Calculated properties

PET-OMat-S (machine-learned potential) run on Ga4P3Sb (I-42m) finished: atomic volume = 22.9 Å3/atom
PBE0 run on Cd2Zr3O8 (No. 12) finished: atomic volume = 14.2 Å3/atom
DFT (r2SCAN) run on Y3Pd2Ag3 (No. 189) finished: atomic volume = 21.8 Å3/atom
DFT (r2SCAN) run on YNi4P2 (R-3m) finished: reflectance at a wavelength of 450 nm = 39 %, reflectance at a wavelength of 550 nm = 46 %, reflectance at a wavelength of 633 nm = 51 %, reflectance at a wavelength of 650 nm = 52 %
DFT (r2SCAN) run on Hf2MoGa (No. 123) finished: density of states at the Fermi level = 0.44 per eV per atom
r²SCAN shifted to the HSE06 gap run on Lu5Re2O12 (C2/m) finished: calculated absorption threshold measured from the band-gap energy = 0.03 eV, ideal PCE at 0.5 μm absorber thickness (direct transitions only) = 15.5 %
r²SCAN+rVV10 run on AgTe2Se4 (No. 2) finished: elastic stiffness constant C44 = 19.2 GPa, elastic stiffness constant C55 = 16.0 GPa, elastic stiffness constant C66 = 14.6 GPa, elastic stiffness constant C14 = -3.4 GPa, elastic stiffness constant C15 = -0.2 GPa, elastic stiffness constant C16 = -1.4 GPa
DFT (r2SCAN) run on Pt2NiSi (No. 69) finished: atomic volume = 13.3 Å3/atom
r²SCAN+rVV10 run on SbTeCl (No. 156) finished: formation energy per atom = -0.56 eV/atom
DFT (r2SCAN) run on Y4Zn5Si6 (No. 36) finished: Y 4d projected DOS at the Fermi level (states/eV per Y atom) = 0.12, Zn 3d projected DOS at the Fermi level (states/eV per Zn atom) = 0.005, Si 3p projected DOS at the Fermi level (states/eV per Si atom) = 0.093
MACE-MPA-0 (machine-learned potential) run on CuAuCdGeS3Te (No. 1) finished: atomic volume = 24.0 Å3/atom
DFT (r2SCAN) run on LaSc2Cu (P4/mmm) finished: electric field gradient Vzz at La = -17.5 ×10²¹ V/m², η of the EFG at La = 0.00, size of the La NMR quadrupolar coupling CQ = 87.0 MHz, highest ν_NQR(La) = 18.6 MHz, electric field gradient Vzz at Sc = 0.28 ×10²¹ V/m², η of the EFG at Sc = 0.00